* PrH2I (R-3m): r2SCAN+rVV10 mean Bader charge (Pr) 1.87 e, mean Bader charge (H) -0.64 e, mean Bader charge (I) -0.60 e
* C<sub>2</sub>InNNb<sub>4</sub> (P-6m2): r²SCAN mean Bader charge (Nb) 1.50 e, mean Bader charge (In) -0.52 e, mean Bader charge (C) -1.91 e, mean Bader charge (N) -1.66 e